| Compound | Space group | Case | Functional | Remark | Result |
|---|---|---|---|---|---|
| LaSb₃Te₆ | P2₁/m | vacant lanthanum site | DFT-HSE06 | - | ε(0/1−) − E_v 0.00 eV; E_c − ε(0/1−) 0.83 eV; ε(1−/3−) − E_v 0.28 eV; E_c − ε(1−/3−) 0.56 eV |
| K₂Hg₂PtCl₈ | C2/m | - | r2SCAN + spin-orbit coupling | - | SOC-induced valence-band spin splitting 0.00 meV; spin-splitting parameter α of the valence band 0.00 eV Å; conduction-band spin splitting Δ_c 0.00 meV; conduction-band spin-splitting coefficient α 0.00 eV Å |
| aragonite-type EuCO₃ | - | - | DFT-r2SCAN | - | formation energy per atom -2.39 eV/atom |
| Li₅SbS | P4/mmm | - | DFT-r2SCAN | - | E_above_hull 56 meV/atom; energy of cohesion 2.93 eV/atom; ρ 2.66 g cm⁻³; formation energy per atom including spin-orbit coupling -1.015 eV/atom |
| CuMnIn₂Te₄ | I4̄2m | - | r2SCAN+rVV10 | without LO-TO splitting | highest phonon wavenumber at q = 0 (without LO–TO splitting) 191 1/cm |
| LiCuGa₂O₄ | P6̄m2 | - | DFT-HSE06 | - | lowest ω_opt(Γ) (< 0 if imaginary) -198.5 1/cm |
| Ba₃Al₂Ge₃ | Cmcm | - | DFT-r2SCAN | - | CIELAB lightness L* 75; CIELAB a* 1; yellowness (b*) -2; colour coordinate C* (CIELAB) 2 |
| GdY15O24 | C2 | - | r2SCAN and HSE06 | - | strongest IR peak position 359 1/cm; highest infrared intensity among the vibrational modes 4124 km/mol; total infrared absorption intensity 33579 km/mol; wavenumber of the highest-lying longitudinal polar phonon 630 1/cm |